Simulation summary

* CaMgGa4 [Immm]: r2SCAN energy above hull 35 meV/atom, cohesive energy 2.89 eV/atom, states at Fermi level 0.28 per eV per atom, unenhanced Sommerfeld coefficient 4.02 mJ/(mol K²), density 4.78 g/cm³
* B6C [R-3m, No. 166]: r2SCAN energy above hull 54 meV/atom, cohesive energy 6.44 eV/atom, states at Fermi level 0.08 per eV per atom, unenhanced Sommerfeld coefficient 1.40 mJ/(mol K²), density 2.36 g/cm³
* Ca3La2YTe6 [C2/m]: r2SCAN+rVV10 energy above hull 41 meV/atom, cohesive energy 4.67 eV/atom, states at Fermi level 0.43 per eV per atom, unenhanced Sommerfeld coefficient 12.2 mJ/(mol K²), density 5.44 g/cm³, formation energy with spin-orbit coupling -1.792 eV/atom
* Hf2Rh5Ge [Pbam, No. 55]: r2SCAN energy above hull 0.0 meV/atom, cohesive energy 6.42 eV/atom, states at Fermi level 0.43 per eV per atom, unenhanced Sommerfeld coefficient 8.16 mJ/(mol K²), density 13 g/cm³, formation energy with spin-orbit coupling -0.948 eV/atom
* TiTaMo [Cm]: r2SCAN energy above hull 34 meV/atom, cohesive energy 6.19 eV/atom, states at Fermi level 1.13 per eV per atom, unenhanced Sommerfeld coefficient 8.01 mJ/(mol K²), density 10.75 g/cm³, formation energy with spin-orbit coupling -0.103 eV/atom
* ScZr3Ru4 [R-3m, No. 166]: r2SCAN energy above hull 0.0 meV/atom, cohesive energy 6.52 eV/atom, states at Fermi level 0.26 per eV per atom, unenhanced Sommerfeld coefficient 4.96 mJ/(mol K²), density 8.78 g/cm³
* Sc3NiGa3Sn2 [P-62m]: r2SCAN energy above hull 79 meV/atom, cohesive energy 4.10 eV/atom, states at Fermi level 0.59 per eV per atom, unenhanced Sommerfeld coefficient 12.42 mJ/(mol K²), density 6.18 g/cm³, formation energy with spin-orbit coupling -0.573 eV/atom
* Sr2CuF8 [C2/m, No. 12]: r2SCAN energy above hull 70 meV/atom, cohesive energy 4.17 eV/atom, states at Fermi level 0.10 per eV per atom, unenhanced Sommerfeld coefficient 2.6 mJ/(mol K²), density 4.65 g/cm³
* Ga2Sn [I4/mmm]: r2SCAN energy above hull 199 meV/atom, cohesive energy 2.78 eV/atom, states at Fermi level 0.39 per eV per atom, unenhanced Sommerfeld coefficient 2.79 mJ/(mol K²), density 6.75 g/cm³, formation energy with spin-orbit coupling 0.201 eV/atom
* LaAu2Al4Si [P4/nmm, No. 129]: r2SCAN energy above hull 0.0 meV/atom, cohesive energy 4.39 eV/atom, states at Fermi level 0.21 per eV per atom, unenhanced Sommerfeld coefficient 3.92 mJ/(mol K²), density 7.24 g/cm³, formation energy with spin-orbit coupling -0.700 eV/atom
* V7Fe [I4/mmm, No. 139]: r2SCAN energy above hull 7 meV/atom, cohesive energy 4.71 eV/atom, states at Fermi level 1.04 per eV per atom, unenhanced Sommerfeld coefficient 19.68 mJ/(mol K²), density 6.67 g/cm³
* La3Bi2Te [P-3m1, No. 164]: r2SCAN+rVV10 energy above hull 7 meV/atom, cohesive energy 4.88 eV/atom, states at Fermi level 0.36 per eV per atom, unenhanced Sommerfeld coefficient 5.04 mJ/(mol K²), density 7.50 g/cm³, formation energy with spin-orbit coupling -1.491 eV/atom